DFT results

We ran GGA-PBEsol on tetragonal Hf1 Se4 Zr1 [#115] and found that its volume of the unit cell is 138.5 Å³ and its number of formula units Z is 1.
We ran GGA-PBEsol on Cu2TiF6 [P-31m] and found that its volume of the unit cell (9 atoms) is 105.5 Å³.
When ScSn2SbS6 [P-1] is calculated with HSE06+D3, the volume of the unit cell (Z = 2) is 448.6 Å³.
When hexagonal Ga1 Mn6 Sn5 Tm1 [#187] is calculated with r²SCAN, the volume of the unit cell (13 atoms) is 241.4 Å³.
We ran PET-OMat-S (machine-learned potential) on AuCu4In3 [P3m1] and found that its volume of the unit cell (8 atoms) is 141.2 Å³.
When orthorhombic Cs1 In1 Sb4 [#62] is calculated with r²SCAN, the volume of the unit cell (24 atoms) is 937.0 Å³.
When orthorhombic As1 Cu1 Pt1 Se2 [#36] is calculated with r²SCAN, the volume of the unit cell (20 atoms) is 389.4 Å³.
When triclinic C26H24CoF2N8O10 [#2] is calculated with r2SCAN+rVV10, the volume of the unit cell is 655.3 Å³, the number of atoms in the cell is 71 and the volume per atom is 9.230 Å³.
We ran GGA-PBE on orthorhombic As3 Ga2 In1 [#44] and found that its volume of the unit cell (Z = 2) is 309.8 Å³.
When cubic lithium iodide is calculated with SevenNet-0+D3(BJ) (machine-learned potential), the volume of the unit cell (Z = 4) is 201.5 Å³ and the volume per atom is 25.19 Å³.
We ran r²SCAN on trigonal O6 Si1 Sr1 Te1 [#163] and found that its volume of the unit cell (18 atoms) is 230.9 Å³ and its volume per atom is 12.83 Å³.
When triclinic Ba4 Br2 C2 Cl1 I1 N4 [#1] is calculated with HSE, the volume of the unit cell is 383.0 Å³ and the number of formula units Z is 1.
When GaIn4N5 [I-4m2] is calculated with HSE, the volume of the unit cell is 291.5 Å³, the number of atoms in the cell is 20 and the volume per atom is 14.58 Å³.
When monoclinic ordered WSe1.5S0.5 [#8] is calculated with PBE+D3(BJ), the volume of the unit cell is 231.5 Å³, the number of atoms in the cell is 12 and the volume per atom is 19.29 Å³.
When tetragonal lanthanum copper oxytelluride (LaCuOTe) [#129] is calculated with r²SCAN, the volume of the unit cell (8 atoms) is 163.7 Å³ and the volume per atom is 20.46 Å³.
When cuprostibite (dicopper antimonide) is calculated with r2SCAN+rVV10, the volume of the unit cell is 95.40 Å³ and the number of atoms in the cell is 6.
When monoclinic Ag1 Cu1 O4 Sc2 [#12] is calculated with r²SCAN, the volume of the unit cell (32 atoms) is 426.7 Å³.
We ran r²SCAN on chalcopyrite ZnSiAs2 [I-42d] and found that its volume of the unit cell (16 atoms) is 343.2 Å³ and its volume per atom is 21.45 Å³.
We ran GGA-PBEsol on CoPt3 [I4/mmm] and found that its volume of the unit cell (8 atoms) is 112.6 Å³.
When trigonal Al1 As6 In5 [#162] is calculated with r²SCAN, the volume of the unit cell is 269.6 Å³ and the number of atoms in the cell is 12.
When orthorhombic molybdenum(II) iodide (MoI2) [#64] is calculated with MACE-MPA-0 (a learned potential that was trained on PBE), at its own relaxed structure and not DFT's, the volume of the unit cell (Z = 24) is 2740 Å³.
We ran GGA-PBEsol on ferroelectric LiTaO3 [R3c] and found that its volume of the unit cell (hexagonal axes) is 312.9 Å³, its number of formula units Z is 6 and its volume per atom is 10.43 Å³.
When orthorhombic Ge1 Mg2 S4 [#63] is calculated with r²SCAN, the volume of the unit cell is 676.8 Å³, the number of formula units Z is 4 and the volume per atom is 24.17 Å³.
When RbSc13Ti6S32 [P2/m] is calculated with GGA-PBEsol, the volume of the unit cell (52 atoms) is 1237 Å³.
When monoclinic As1 Ca1 Fe1 P1 Rh1 [#5] is calculated with GGA-PBEsol, the volume of the unit cell (10 atoms) is 158.1 Å³.
We ran r2SCAN+rVV10 on triclinic C6H12Ga4O18P6 [#2] and found that its volume of the unit cell is 490.4 Å³ and its number of atoms in the cell is 46.
When cubic Fe1 Ga1 Nb1 Os1 [#216] is calculated with r²SCAN, the volume of the unit cell (Z = 4) is 230.6 Å³.
When cubic nickel(IV) oxide (NiO2) [#225] is calculated with r2SCAN+rVV10, the volume of the unit cell (Z = 4) is 100.3 Å³.
When orthorhombic Al1 As1 Bi1 Ga1 [#26] is calculated with GGA-PBEsol, the volume of the unit cell is 216.0 Å³ and the number of formula units Z is 2.
We ran r²SCAN on tetragonal N4 Nb1 V2 Zr1 [#123] (remark: not the ground state) and found that its volume of the unit cell (Z = 1) is 83.92 Å³.
When Pt3Ag [Cmmm] is calculated with GGA-PBEsol, the volume of the unit cell is 122.2 Å³, the number of formula units Z is 2 and the volume per atom is 15.27 Å³.
We ran r2SCAN+rVV10 on BiNbSb2Te6 [P-1] and found that its volume of the unit cell is 1280 Å³ and its number of formula units Z is 4.